With r2SCAN+U, we obtain for Mg14CoAlO16 [Pmmm] a distance to the convex hull of 62 meV atom⁻¹ and a volumetric mass density of 3.82 g/cc.